Calculated properties

Calculations on Ga2CdZnCu2S6 (P1, No. 1) (-2.4% biaxial strain in the (001) plane) with HSE06 yield an a of 6.504 Å, a unit cell dimension b of 6.504 Å, a unit-cell parameter c of 6.766 Å, a ρ_calc of 4.516 g/cc, an average nearest-neighbour interatomic distance of 2.285 Å and a shortest Cd–X distance (X in the first shell) of 2.459 Å.